- Sc2Mg (Cmcm): r2SCAN μ_0M_s 0.17 T, spin polarization at the Fermi level -9 %
- monoclinic Rb2NaNpO4 (P2/m): r2SCAN μ_0M_s 0.17 T
- Fe5Pd7 (C2/m): r2SCAN μ_0M_s 1.23 T, spin polarization at the Fermi level -61 %
- CrThSe3 (Pnma): r2SCAN μ_0M_s 0.39 T